We ran r2SCANh on IrBe8Zn7S16 (P1, no. 1) and found that its cell volume V (32 atoms) is 545.0 Å³.